Calculated properties

## ceria (CeO<sub>2</sub>)
r²SCAN results
unit cell volume (12 atoms): 160.6 Å³